Calculated properties

Mn2CdNAs [No. 63] | optB88-vdW | magnetization M: 0.00 μ_B/atom
OsTm4TbTe4 [No. 12] | r2SCAN+rVV10 (remark: 4f moments left out) | magnetization M: 0.00 μ_B/atom
CuH8C10O4F6 [No. 2] | r2SCAN+rVV10 | magnetization M: 0.03 μ_B/atom
VFe2Pd2Pt4 [Cm] | GGA-PBEsol (remark: doubtful) | magnetization M: 0.61 μ_B/atom
MoSrF6 [No. 2] | r2SCAN+U | magnetization M: 0.00 μ_B/atom
Co2CaH6 [No. 51] | r²SCAN | magnetization M: 0.00 μ_B/atom
Al7InY12 [No. 140] | r²SCAN | magnetization M: 0.00 μ_B/atom
hafnium oxysulfide [No. 198] | r²SCAN | magnetization M: 0.00 μ_B/atom